Calculated properties

GGA-PBEsol predicts that PdAs₃ (space group Im-3) has a heat of formation of -0.23 eV atom⁻¹.
r2SCAN gives zinc-doped AlSb with a dopant concentration of 10^19.95 cm⁻³, grown at 900 °C and anion share 0.6 a log10 of the hole concentration in cm⁻³ of 19.95, an acceptor level measured from the valence-band edge of 0.0334 eV and a thermodynamic supersaturation of -0.378 eV.